First-principles data

monoclinic Ti5ZrN6 [C2/m], compare: mixture by DFT (LDA) => calculated Eg (LDA) 0.00 eV